Computed values

Sr₂YScCu₄Zn₄ (No. 12) by HISS => volume of the conventional unit cell 514.0 Å³, number of atoms in the cell 24
NaBa₄As₃O (No. 140) by r2SCAN+rVV10 => volume of the conventional unit cell 1072 Å³, number of atoms in the cell 36